Simulation summary

At the r2SCAN level, NaTaO₃ (sodium metatantalate) [R3̄, #148] shows a volume of the unit cell (hexagonal axes, Z = 6) of 384.6 Å³.
At the PBEsol level, Ti₄Pt₄Sn₃Si [Amm2, #38] shows a volume of the unit cell of 449.3 Å³ and a number of formula units Z of 2.
At the r2SCAN level, In5GaAs4Sb2 [P3m1] shows a volume of the unit cell of 356.9 Å³, a number of atoms in the cell of 12 and a volume per atom of 29.74 Å³.
At the PET-OMat-S (machine-learned potential) level, NbMnGaC [P6̄m2, #187] shows a volume of the unit cell of 103.7 Å³ and a number of formula units Z of 2.
At the Stillinger-Weber (force field) level, CdZnSeTe [Pmm2, #25] shows a volume of the unit cell of 112.0 Å³ and a number of formula units Z of 1.
According to PBE, LuSi₂NbO₈ [I4̄m2, #119] has a volume of the unit cell of 267.4 Å³ and a number of formula units Z of 2.
At the PET-OMat-S (machine-learned potential) level, CuCdSn₂Sb₄ [I4̄, #82] shows a volume of the unit cell (16 atoms) of 530.9 Å³.
According to SevenNet-0 (machine-learned potential), ScTaCo₂Bi₂ [Pmn2₁, #31] has a volume of the unit cell of 234.6 Å³ and a number of atoms in the cell of 12.
At the PBEsol level, Ta₂N (tantalum heminitride) [P3̄1m, #162] shows a volume of the unit cell (9 atoms) of 117.8 Å³.
According to r2SCAN, Ir2S3 [Pbcn] has a volume of the unit cell (Z = 4) of 317.5 Å³.
At the r2SCAN level, Ba2Li3Ge [R-3m] (remark: doubtful: it relaxed to a cell whose proportions differ from the given one's by over 8%) shows a volume of the unit cell (hexagonal axes, Z = 3) of 537.1 Å³.
According to HSE06, PtZn₇Ni [Fmm2, #42] has a volume of the unit cell (Z = 4) of 505.0 Å³.